Formula, Space group, System, measured, Method, Remark, Result
Ba6As2IBr3, C2/m, -, -, r2SCAN+rVV10, -, Drude plasma energy ħΩ_p 2.72 eV; √⟨v_F²⟩ 5.49 ×10⁵ m/s; figure of merit ρ_0λ 38.6 ×10⁻¹⁶ Ω m²; lowest plasma frequency ω_p 2.57 eV; largest principal plasma frequency 2.86 eV; ρλ along the most favorable axis 35.9 ×10⁻¹⁶ Ω m²
Li2CaThS4, P2/m, -, -, r2SCAN, -, energy above the hull (EAH) 44 meV per atom; E_coh 4.88 eV per atom; density 3.95 g/cm3; SOC-corrected formation energy -2.006 eV per atom
Mg5Sn2, Ibam, -, -, r2SCAN, -, spectral width of the hyperbolic regime 0.00 eV; average imaginary part of the interband relative permittivity (800–2500 nm) 34
Ba2SrSn2As4, C2/m, -, -, r2SCAN+rVV10, -, "Ba 5p electron count per atom (filled states) 6.0; barium 5p band centre (filled states only, Fermi level at zero) -14.48 eV; Sn 5s electron count per atom (filled states) 1.5; tin 5s band centre (filled states only, Fermi level at zero) -7.62 eV; Sn 5p electron count per atom (filled states) 2.4; As 4s electron count per atom (filled states) 1.8"
trigonal Cs2LiRhF6, No. 164, +2% [11-20] uniaxial strain, -, PBEsol, -, unit cell dimension a 6.164 Å; length of lattice vector c 5.133 Å; density 4.749 g/cm3; mean nearest-neighbour distance 2.207 Å; shortest Rh–X distance (X in the first shell) 1.980 Å; first-shell Rh bond distance (max.) 1.981 Å
tetragonal Hf3TaC4, No. 139, -, -, LDA, -, D(E) averaged from about 0.2 eV below to about 0.2 eV above E_F 0.203 states/eV per atom
triclinic Ag3Cu3P2S8, No. 1, -, -, r2SCAN, signs depend on the cell's orientation, electro-optical coefficient r33 -0.35 pm/V; electro-optical coefficient r52 -0.11 pm/V; electro-optical coefficient r61 0.10 pm/V; electro-optical coefficient r63 -0.06 pm/V; electro-optical coefficient r41 0.03 pm/V; electro-optical coefficient r12 -0.01 pm/V
monoclinic Ca4EuO(BO3)3 (europium calcium oxyborate), No. 8, -, -, r2SCAN, -, hole mass parallel to the c-axis 1.5 m0
C53H19Si19O9 glass (2.348 g/cc), -, -, -, r2SCAN+rVV10, a learned potential made the glass, pressure 2.5 GPa
rhombohedral KPtF6 (potassium hexafluoroplatinate(V)), No. 166, -, -, HSE06, -, "calculated smallest direct band-gap energy E_g,dir 1.35 eV"
orthorhombic Ca6Rh2In, No. 71, -, -, r2SCAN, -, net spin moment 0.0 μ_B/atom
cubic HfPtCu4, No. 216, -, -, LDA, -, D(E) averaged from about 0.2 eV below to about 0.2 eV above E_F 0.394 states/eV per atom
rhombohedral YMg2Au4Ga, No. 166, -, -, r2SCAN, -, Drude plasma energy ħΩ_p 5.45 eV; √⟨v_F²⟩ 7.88 ×10⁵ m/s; figure of merit ρ_0λ 13.6 ×10⁻¹⁶ Ω m²; lowest plasma frequency ω_p 5.35 eV; largest principal plasma frequency 5.49 eV; ρλ along the most favorable axis 13.5 ×10⁻¹⁶ Ω m²
corundum-type lutetium sulfide, -, temperature: 300 K, -, r2SCAN, -, frequency ω at which the normalized cumulative κ_L of 100 nm grains reaches 50% 56 cm^-1; frequency ω at which the normalized cumulative κ_L of 100 nm grains reaches 90% 125 cm^-1
tetragonal La2YGe, No. 123, -, -, PET-OMAD-S (machine-learned potential), -, lowest ω_opt(Γ) (< 0 if imaginary) 60.55 cm^-1
2H-NbSe2, P63/mmc, -, -, GFN1-xTB (tight binding), -, D(E) averaged from about 0.2 eV below to about 0.2 eV above E_F 1.510 states/eV per atom
hcp Al, P63/mmc, "(10-11) surface, 15.3 Å film", "Al (fcc, Fm-3m): work function 4.3 eV", HSEsol, -, electron work function 4.3 eV
orthorhombic MnAu14Ge, No. 38, -, -, r2SCAN, -, volume 17 Å³ per atom
monoclinic As2Te5, No. 12, -, -, r2SCAN+rVV10, -, mean Bader effective charge Q_B of As 0.05 e; mean Bader effective charge Q_B of Te -0.02 e
triclinic CoCm2(SO4)2(TeO3)2, No. 2, -, -, HSE06, -, "calculated smallest direct band-gap energy E_g,dir 4.77 eV; calculated band gap in the presence of spin-orbit coupling 4.51 eV"
tetragonal LaNiRhSnSb, No. 129, -, -, r2SCAN, -, "L* value 76; a* (CIELAB colour) 1; colour coordinate b* 6; CIE 1976 a,b chroma 6"
MgNi6Al5, Immm, -, -, r2SCAN, -, mean Bader effective charge Q_B of Mg 1.59 e; mean Bader effective charge Q_B of Ni -1.76 e; mean Bader effective charge Q_B of Al 1.79 e
tetragonal BaCaHg2F8, No. 119, -, -, r2SCAN, -, valence-band hole effective mass within the ab plane 5.7 m0; hole mass parallel to the c-axis 8.4 m0
Y2CuGe, Amm2, -, -, r2SCAN, -, mean Bader effective charge Q_B of Y 1.62 e; mean Bader effective charge Q_B of Cu -1.42 e; mean Bader effective charge Q_B of Ge -1.82 e
monoclinic Sc5Zr2, No. 15, -, -, r2SCAN, -, net spin moment 0.0 μ_B/atom
monoclinic ZnIn2Ga3, No. 8, -, -, r2SCAN, -, C11 86.7 GPa; C12 49.2 GPa; C13 40.4 GPa; C22 75.2 GPa; C23 28.4 GPa; C33 89.2 GPa
trigonal CoCuSb2, No. 164, -, -, r2SCAN + spin-orbit coupling, -, Co orbital moment for magnetization along the c axis 0.010 Bohr magnetons
tetragonal TiV2Cu, No. 99, -, -, r2SCAN, -, EFG V_zz (Ti) 1.21 ×10²¹ V/m²; Ti-site field-gradient asymmetry parameter 0.00; absolute value of the nuclear quadrupole coupling constant of titanium 7.20 MHz; highest pure quadrupole resonance frequency of titanium 1.54 MHz; EFG V_zz (Cu) -2.60 ×10²¹ V/m²; Cu-site field-gradient asymmetry parameter 0.00
tetragonal SrInP, No. 129, -, -, HSE06, -, calculated bandgap 0.0 eV
triclinic C7H4AsF7N4S3, No. 2, -, -, r2SCAN+rVV10, -, energy above the hull (EAH) 282 meV per atom; E_coh 4.49 eV per atom; density 2.30 g/cm3
cubic Ca3NF3, No. 221, -, -, an estimate of Ce³⁺'s light (r2SCAN+U ΔSCF and a learned potential's force constants), -, estimated Stokes shift for trivalent cerium 0.69 eV; estimated FWHM of each of the two Ce³⁺ emission bands at room temperature 341 meV
hexagonal SrPdAg4, No. 187, ε_biax = -2% in the (10-10) plane, -, r2SCAN, -, lowest ω_opt(Γ) (< 0 if imaginary) 55.47 cm^-1